Calculations on Pd₄PtCu₅ (P4/mmm) with DFT (r2SCAN) yield a Fermi-level DOS including spin-orbit effects of 0.66 per eV per atom.
Calculations on SrFe₂PN (Cmcm) with DFT (r2SCAN) yield an EFG Vzz (P) of -2.52 ×10²¹ V/m², a P quadrupolar asymmetry parameter ηQ of 0.79, an EFG Vzz (N) of -0.52 ×10²¹ V/m², a N quadrupolar asymmetry parameter ηQ of 0.41, an absolute value of eQV_zz/h at the nitrogen nucleus of 0.255 MHz and a max. NQR freq. (N) of 0.218 MHz.